{"compound": "film of cubic boron nitride (110) on boron phosphide (110)", "method": "r2SCAN+rVV10 with HSE06 band edges", "hole barrier from BN into BP [eV]": -2.19, "electron barrier from BP into BN [eV]": 1.65}
{"compound": "film of InGaAs2(100) [zincblende (110)] on zinc telluride (110)", "method": "r2SCAN+rVV10 with HSE06 band edges", "remark": "not checked against measurements", "hole barrier from InGaAs2 into ZnTe [eV]": 0.21, "electron barrier from ZnTe into InGaAs2 [eV]": -1.27}